## GeSb₄S₇ (P2₁/m), V_Ge (q = 0) center, Ge-rich
r2SCAN+rVV10 results
formation energy: 1.76 eV

## VNi6In (P4/mmm), neutral In-on-Ni antisite (next to 8 Ni and 4 V), 32-atom cell, from the pure elements
PET-OMat-S (machine-learned potential) results
formation energy: 1.33 eV

## Sc2Hf2N3 (P-1), neutral Sc-on-Hf antisite, 28-atom cell, from the pure elements
DFT-r2SCAN results
formation energy: -0.47 eV

## Tl₂Y₂SSe₃ (P3m1), V_S (q = 0) center, 32-atom cell, from the pure elements
SevenNet-0 (machine-learned potential) results
formation energy: 2.90 eV

## hafnium tantalum boride HfTaB₄ (P6/mmm), Ta_Hf (q = 0) center, 54-atom cell, from the pure elements
PET-OMat-S (machine-learned potential) results
formation energy: 1.10 eV

## TiGeO₄ (P2/c), V_O (q = 0) center, O-rich
DFT-r2SCAN results
formation energy: 4.57 eV

## sodium copper silver antimonide Na₄CuAgSb₂ (Pmma), V_Ag (q = 0) center, Ag-rich
r2SCAN+rVV10 results
formation energy: 0.99 eV

## altaite (lead telluride), V_Pb (q = 0) center, Pb-rich
r2SCAN+rVV10 results
formation energy: 2.12 eV

## TaMo7N8 (Cm), neutral Mo vacancy (site 1 of 5), 32-atom cell, from the pure elements
DFT-HSE06 results
remark: doubtful: it includes the strain energy of another functional's geometry
formation energy: 1.55 eV

## calcium nickel indium antimonide Ca₂Ni₄InSb₃ (P-4m2), V_Ca (q = 0) center, 30-atom cell, from the pure elements
r2SCAN+rVV10 results
formation energy: 3.48 eV

## niobium tungsten selenide Nb₃WSe₈, W_Nb (q = 0) center (site 3 of 3) in a sheet, 36-atom cell, from the pure elements
PET-OMat-S (machine-learned potential) results
formation energy: 0.84 eV

## Ta₄MoCr intermetallic (P4/mmm), Ta_Mo (q = 0) center, 24-atom cell, from the pure elements
r2SCAN+rVV10 results
formation energy: 0.77 eV

## Hf₂S₂SeTe (P1), V_Se (q = 0) center (site 2 of 2), 24-atom cell, from the pure elements
HSE06+D3(BJ) results
remark: doubtful: it includes the strain energy of another functional's geometry
formation energy: 4.47 eV

## chalcopyrite copper gallium telluride (I-42d), V_Te (q = 0) center, Te-rich
r2SCAN+rVV10 results
formation energy: 2.78 eV

## SnCaAs₂O₈ (C2/m), V_O (q = 0) center (site 3 of 3), 48-atom cell, from the pure elements
MACE-MPA-0+D3(BJ) (machine-learned potential) results
formation energy: 3.16 eV

## Ir₂RhGa₆ intermetallic (P-3m1), V_Ir (q = 0) center, 36-atom cell, from the pure elements
DFT (LDA) results
remark: doubtful: it includes the strain energy of another functional's geometry
formation energy: 1.25 eV

## magnesium tantalate (MgTa₂O₆) (P4₂/mnm), V_O (q = 0) center, site 8j at 0.3 0.3 0.32, O-rich
DFT-r2SCAN results
formation energy: 6.93 eV

## Sr3AlO4H (I4/mcm), neutral Al vacancy, 36-atom cell, from the pure elements
rVV10 results
remark: doubtful: it includes the strain energy of another functional's geometry
formation energy: 11.30 eV

## Ba3Ge4Te (I4/mcm), neutral Te vacancy, Te-rich
r2SCAN+rVV10 results
formation energy: 3.76 eV

## ZrCuAl₂ intermetallic (P4/mmm), Cᵢ (q = 0) center, 32-atom cell, from the pure elements
DFT-PBEsol results
formation energy: 0.72 eV

## molybdenum silicide Mo₃Si₄ (I4/mmm), Si_Mo (q = 0) center (14-fold site), 35-atom cell, Si-rich
r2SCAN+SOC results
remark: doubtful: it includes the strain energy of another functional's geometry
formation energy: 1.61 eV

## Ba2Sr3InGa5 (P-6m2), neutral Ba vacancy, 33-atom cell, from the pure elements
PET-OMat-S (machine-learned potential) results
formation energy: 0.99 eV

## Ti₅NbRu₆ intermetallic (Immm), Nᵢ (q = 0) center, 24-atom cell, from the pure elements
DFT-HSE06 results
remark: doubtful: it includes the strain energy of another functional's geometry
formation energy: -0.39 eV

## Nb4Pt5Ge5 (P1), neutral Nb vacancy, 28-atom cell, from the pure elements
DFT-r2SCAN results
formation energy: 3.68 eV